- calcium squarate (C2/m): r²SCAN, of the electrons alone, at long wavelengths real part of the refractive index 1.717, optical anisotropy Δn 0.393
- Na4HgZnIn2 (P-4m2), no spin: DFT (r2SCAN) ΔE$_f$ -0.16 eV atom⁻¹